r²SCAN run on Ag5ScF8 (I-4) finished: volume = 12.9 Å³ per atom
HSE06 run on Pb3Si5Ge8 (R3m), keeping the Sn3Si5Ge8 lattice finished: calculated band gap = 0.00 eV
HSE06 run on TaRu3Al2 (P4/mmm) finished: calculated band gap = 0.00 eV
r2SCAN+U run on skutterudite EuOs4Sb12 finished: mean spins with what they induce (Eu) = 6.31 μB
r²SCAN run on ScIrSb (F-43m) finished: permittivity at 633 nm (ε1) = 9.1, permittivity at 633 nm (ε2) = 2.3
HSE06 run on C10H6N2O4 (P-1), F on O's site, site 2i at 0.29 0.43 0.92 finished: transition level above valence band (+1/0) = 0.58 eV, transition level below conduction band (+1/0) = 2.26 eV
r²SCAN run on Cu15Ga4Si (P4/mmm) finished: permittivity at 633 nm (ε1) = -12, permittivity at 633 nm (ε2) = 12
r²SCAN run on Sc4PdPt2 (R-3m), (10-11) surface, ending in Sc over Pt, Sc and Pd finished: surface energy = 1.49 J/m²
r²SCAN run on Ca5SnS6 (C2/m) finished: mean on site force constant (Ca) = 84 N/m, mean on site force constant (Sn) = 63 N/m, mean on site force constant (S) = 82 N/m
r²SCAN run on Zr2Pt3Au3 (R32) finished: colour CIELAB (L*) = 77, colour CIELAB (a*) = 0.00, colour CIELAB (b*) = 3, colour CIELAB (C*) = 3
r2SCAN+rVV10 with HSE06 band edges run on antimony(0001) on potassium chloride (001) finished: electron barrier = 3.41 eV
r2SCAN+rVV10 run on RbNp2Cl7 (Cmmm) finished: magnetisation = 0.29 T
r²SCAN run on V3AuN (Imma) finished: field gradient Vzz (N) = 0.53 ×10²¹ V/m², field gradient's asymmetry (N) = 0.89, quadrupole coupling size (N) = 0.264 MHz, highest NQR line (N) = 0.257 MHz
HSE06 run on BaAgP (Cmcm) finished: calculated band gap = 0.65 eV
r²SCAN run on Co2ZrO4 (I41/a) finished: volume = 10.4 Å³ per atom
HSE06 run on AlInGa2P3As (Cm) finished: mean distance from In to its 4 nearest neighbours = 2.551 Å, mean distance from Al to its 4 nearest neighbours = 2.387 Å
r2SCAN+rVV10 shifted to the HSE06 gap run on Tl3Ce2BiS6 (C2/m) finished: calculated onset above band gap = 1.21 eV, onset of direct absorption at 10 per μm = 4.34 eV, direct absorption at 589 nm = 0.00 per μm, efficiency of an ideal solar cell 0.5 μm thick by direct absorption = 3.8 %
LDA run on Cu2InGaO4 (P2/m) finished: calculated band gap = 0.71 eV
r2SCAN+rVV10 run on BaO (10-10) (P63/mmc), outermost layer BaO, subsurface BaO finished: filled surface states above valence top = 0.17 eV, empty surface states below conduction bottom = 0.22 eV, tensile surface stress averaged over directions = 1.2 N/m
r²SCAN run on MgLiCuSnS4 (I-4), (001) plane strained biaxially by +3% finished: lowest optical phonon at the zone centre (negative if imaginary) = 84.65 cm⁻¹
r²SCAN run on Ba4SnSb (I41/amd) finished: states at Fermi level with spin-orbit coupling = 0.35 per eV per atom
HSE06 run on Ba3InSe4Br (I4/mcm), vacancy on the Se sublattice (VSe) finished: transition level above valence band (+2/0) = 1.38 eV, transition level below conduction band (+2/0) = 1.77 eV
r²SCAN run on BaPdH4 (Cmcm) finished: plasma frequency = 3.66 eV, rms Fermi velocity = 5.10 ×10⁵ m/s, resistivity times mean free path = 20.8 ×10⁻¹⁶ Ω m², lowest plasma frequency = 2.08 eV, highest plasma frequency = 5.01 eV, resistivity times mean free path along best axis = 14.2 ×10⁻¹⁶ Ω m²
r²SCAN run on YZrCo8B2 (Cmmm) finished: formation energy = -0.23 eV per atom